{"compound": "WS₂", "space_group": "P6̄m2, hexagonal", "method": "HSE06+D3", "conventional cell volume [Å³]": 55.11, "number of formula units Z": 1}
{"compound": "LiAlSi", "space_group": "P4/nmm, tetragonal", "method": "MACE-MPA-0 (machine-learned potential)", "conventional cell volume (6 atoms) [Å³]": 104.5, "volume per atom [Å³]": 17.42}
{"compound": "TiW₃", "space_group": "Immm, orthorhombic", "method": "r2SCAN", "conventional cell volume (Z = 2) [Å³]": 126.5}
{"compound": "SrSn₂GeBr₈", "space_group": "P2/m, monoclinic", "method": "r²SCAN+rVV10", "conventional cell volume (Z = 1) [Å³]": 404.2, "volume per atom [Å³]": 33.68}